First-principles data

crystal  space group  system  method  remark  result  experiment
LaMgCoGa₂  #123  -  r²SCAN  -  Im ε_inter at ħω = 0.5 eV 23; Im ε_inter at ħω = 0.75 eV 32; Im ε_inter at ħω = 1 eV 27; Im ε_inter at ħω = 1.25 eV 26; Im ε_inter at ħω = 1.5 eV 19; Im ε_inter at ħω = 2 eV 20  -
Zn₃In  #63  -  r²SCAN  -  ε1 at 633 nm -42; imaginary part of the relative permittivity at 633 nm 40  -
vertical ZrSeS/MoSeTe heterostructure of monolayers  -  -  HSE06 with r2SCAN's spin-orbit shift  unreliable, as it has next to no gap  calculated bandgap of MoSeTe 1.59 eV; calculated bandgap of ZrSeS 1.38 eV  -
Rb₂CoPdO₄  #38  -  r2SCAN+U  -  me* (DOS) 19 m_e; Nc at 300 K 2.1e+21 cm⁻³; ΔE to next CB (same spin) 0.04 eV; hole effective mass 6.6 m_e; density-of-states mass md* for holes 18 m_e; hole effective density of states (Nv) at 300 K 2e+21 cm⁻³  -
VTi₃C₄  #139  -  GGA-PBEsol  -  E_f -0.83 eV per atom  -
KZnP  #194  -  HSE  -  calculated minimum vertical band gap 1.617 eV  -
YPdAl6  P4/mmm  -  r²SCAN  -  4d-projected local density of states at the Fermi level per eV per yttrium atom 0.34; 4d-projected local density of states at the Fermi level per eV per palladium atom 0.041; 3p-projected local density of states at the Fermi level per eV per aluminum atom 0.16  -
YCuAuIn  #216  -  r²SCAN  -  K0 99 GPa  -
MgTeO₄  #82  -  GGA-PBEsol  doubtful: two programs disagree under PBEsol; without LO-TO splitting  highest Γ-point phonon frequency 828 cm⁻¹  -
marcasite-type iron diselenide  -  -  r2SCANh  -  calculated energy gap 1.54 eV  band gap = 0.9 eV
ZrNb₂B₆  #191  -  r²SCAN  -  Im ε_inter at ħω = 0.5 eV 74; Im ε_inter at ħω = 0.75 eV 35; Im ε_inter at ħω = 1 eV 28; Im ε_inter at ħω = 1.25 eV 23; Im ε_inter at ħω = 1.5 eV 19; Im ε_inter at ħω = 2 eV 13  -
Ba₂PuTaO₆  #225  -  r²SCAN  -  E_f -3.31 eV per atom  -
BaSrPuN₃  #15  -  r²SCAN  -  ΔE_hull 70 meV atom⁻¹; cohesion energy 4.60 eV per atom; mass density 7.18 g cm⁻³; DFT+SOC formation energy -1.088 eV per atom  -
CdSc₂SnO₆  #146  on the lattice of MgSc2SnO6  GGA-PBEsol  -  C13 164.9 GPa; C33 256.3 GPa; C44 67.82 GPa; isotropic Poisson ratio (VRH) 0.366; polycrystalline longitudinal sound velocity 7.133 km/s; transverse sound velocity vt of the polycrystalline aggregate 3.283 km/s  -
CsMg2P3O10  Pbcn  -  r²SCAN  -  first-neighbor distance r(P–O) 1.49 Å; first-neighbor distance r(Mg–O) 1.95 Å; first-neighbor distance r(Cs–O) 3.28 Å  -
Sc2TaNbO8  Immm  -  mBJ  -  hole conductivity effective mass (directional harmonic mean) 2.304 m_e  -
vertical GeBi₂Te₄/SnS heterostructure of monolayers  -  -  r2SCAN+rVV10  -  binding energy per unit area 18.44 meV/Å^2; interlayer spacing 3.366 Å; interfacial dipole step ΔV 0.076 eV  -
Nb₈Si  #100  -  r²SCAN  -  E_f -0.14 eV per atom  -
MgZnHg₂S₄  #121  on the lattice of MgCdHg2S4  HISS  -  calculated minimum vertical band gap 2.138 eV  -
Ge₁₉P₄Br₄  #218  -  r²SCAN  -  ΔE_hull 0.0 meV atom⁻¹; cohesion energy 3.63 eV per atom; mass density 5.30 g cm⁻³  -
SrCaTe₂  #166  (21-34)-oriented surface, top layer SrCaTe₂, then SrCaTe₂  r2SCAN+rVV10  -  average surface stress (fxx + fyy)/2 (positive in tension) 0.4 N/m  -
WRhPt2  Pmmn  -  r²SCAN  -  400–700 nm absorption cross section per volume of a sphere in water in the small-particle limit 6.6 μm²/μm³; 700–1350 nm absorption cross section per volume of a sphere in water in the small-particle limit 2.9 μm²/μm³  -
Cu₃HfO₄  #12  gap: HSE06, wavelength: 193, period: 100, width: 30, height: 150  Meep, on r2SCAN with the gap of HSE06  -  wire grid polarizer contrast ratio at 193 nm 25.9 dB; transmittance of the wire-grid polariser at a wavelength of 193 nm 29 %  -
Y2Co3Ga5  Ibam  -  r2SCAN + SOC  -  magnetocrystalline anisotropy K 0.38 MJ/m³; MCA energy 0.13 meV per magnetic atom; magnetic polarization J (spin only) 0.06 T  -